Simulation summary

strontium copper silicide (Sr2Cu2Si) [No. 15]; DFT-r2SCAN; elastic constant (C11): 59.3 GPa; elastic constant (C12): 20.5 GPa; elastic constant (C13): 37.9 GPa; elastic constant (C22): 78.9 GPa; elastic constant (C23): 32.8 GPa; elastic constant (C33): 84.3 GPa